rhombohedral CdCN2(01-12) grown on orthorhombic RuP2(010) by r²SCAN+rVV10 with HSE06 band edges → VBM of CdCN2 relative to RuP2 -0.395 eV, CBM of CdCN2 relative to RuP2 2.16 eV
stannite Ag2ZnSnS4(001) grown on tetragonal SrO2(001) by r²SCAN+rVV10 with HSE06 band edges → VBM of Ag2ZnSnS4 relative to SrO2 0.776 eV, CBM of Ag2ZnSnS4 relative to SrO2 -2.60 eV
palmierite-type Ba3V2O8(0001) grown on rhombohedral Al2O3(0001) by r²SCAN+rVV10 with HSE06 band edges → VBM of Ba3V2O8 relative to Al2O3 0.02 eV, CBM of Ba3V2O8 relative to Al2O3 -2.84 eV
C2/m AlWO4(20-1) on Pnnm RuSb2(010) by r²SCAN+rVV10 with HSE06 band edges → VBM of AlWO4 relative to RuSb2 -1.56 eV, CBM of AlWO4 relative to RuSb2 0.25 eV
cubic Li2S(111) grown on cubic HfO2(111) by r²SCAN+rVV10 with HSE06 band edges → VBM of Li2S relative to HfO2 2.29 eV, CBM of Li2S relative to HfO2 1.18 eV
tetragonal InGaAs2(112) [zincblende (110)] grown on orthorhombic Ca2SnO4(010) by r²SCAN+rVV10 with HSE06 band edges → VBM of InGaAs2 relative to Ca2SnO4 2.65 eV, CBM of InGaAs2 relative to Ca2SnO4 -1.26 eV
tetragonal Si3Ge(112) [diamond structure (110)] grown on tetragonal AlInP2(112) [zincblende (110)] by r²SCAN+rVV10 with dielectric-dependent hybrid r²SCAN band edges (remark: not checked against measurements) → VBM of Si3Ge relative to AlInP2 0.83 eV, CBM of Si3Ge relative to AlInP2 -0.75 eV
tetragonal Sr4As2O(001) grown on cubic NaF(100) by r²SCAN+rVV10 with HSE06 band edges → VBM of Sr4As2O relative to NaF 5.67 eV, CBM of Sr4As2O relative to NaF -1.42 eV
F-43m AlAs(100) on Cmce LaOS(201), fit 2 by r²SCAN+rVV10 with HSE06 band edges → VBM of AlAs relative to LaOS 0.0589 eV, CBM of AlAs relative to LaOS -0.475 eV
tetragonal TlInSe2(100) grown on cubic ZnSe(111)A by r²SCAN+rVV10 with HSE06 band edges → VBM of TlInSe2 relative to ZnSe 1.22 eV, CBM of TlInSe2 relative to ZnSe -0.177 eV
cubic Na2S(110) grown on cubic Na2Se(110), coincidence cell 3 by r²SCAN+rVV10 with HSE06 band edges → VBM of Na2S relative to Na2Se -0.527 eV, CBM of Na2S relative to Na2Se 0.112 eV
Pnna BiNbO4(110) on Pbcn AlTaO4(010) by r²SCAN+rVV10 with HSE06 band edges → VBM of BiNbO4 relative to AlTaO4 -0.13 eV, CBM of BiNbO4 relative to AlTaO4 -0.97 eV
cubic CaS(100) grown on L-Mg2NF(001) by r²SCAN+rVV10 with HSE06 band edges → VBM of CaS relative to Mg2NF -0.410 eV, CBM of CaS relative to Mg2NF -0.687 eV
InSe(0001) [P-6m2] grown on hexagonal MoTe2(0001) by r²SCAN+rVV10 with HSE06 band edges → VBM of InSe relative to MoTe2 -0.455 eV, CBM of InSe relative to MoTe2 -0.562 eV
monoclinic Cu2GeS3(010) grown on pyrochlore La2Zr2O7(110) by r²SCAN+rVV10 with HSE06 band edges → VBM of Cu2GeS3 relative to La2Zr2O7 2.20 eV, CBM of Cu2GeS3 relative to La2Zr2O7 -2.12 eV
SiO2(100) [P41212] grown on tetragonal AlInP2(100) [zincblende (110)] by r²SCAN+rVV10 with HSE06 band edges → VBM of SiO2 relative to AlInP2 -3.69 eV, CBM of SiO2 relative to AlInP2 1.68 eV